* V4GaSnN2 (space group P-6m2): r2SCAN maximum spin moment within an atomic sphere 1.09 Bohr magnetons, energy of the lowest competing magnetic order relative to the lowest altermagnetic order -26 meV per magnetic atom
* Ag3 Ir1 O8 Pd3 (space group C2/m, #12): r2SCAN maximum spin moment within an atomic sphere 0.52 Bohr magnetons
* Fe1 O6 Pb1 Pt1 (space group P3̄, #147): r2SCAN maximum spin moment within an atomic sphere 2.19 Bohr magnetons
* Al5 Fe1 Rh6 (space group Cmmm, #65): r2SCAN maximum spin moment within an atomic sphere 3.41 Bohr magnetons